Calculated properties

crystal; space group; case; functional; result
Er6IrI10; P-1, no. 2; 193Ir Mössbauer effect; r2SCAN+rVV10; isomer shift (IS) at the Ir site relative to Ir metal 3.41 mm/s
KBrF4; I4/mcm; electrons; HSE06 with spin–orbit coupling; "S (900 K, doping 1e+18 cm⁻³) -688 μV/K; S (900 K, doping 1e+19 cm⁻³) -490 μV/K; S (900 K, doping 1e+20 cm⁻³) -296 μV/K; S (900 K, doping 1e+21 cm⁻³) -123 μV/K"
Hf6CuGa2; P-62m; -; r2SCAN; average volume per atom 19.3 Å³/atom
K2Cd2SeS2; C2/m; -; HSE06; "calculated lowest direct bandgap 1.82 eV; calculated electronic band gap Eg with SOC included 1.77 eV"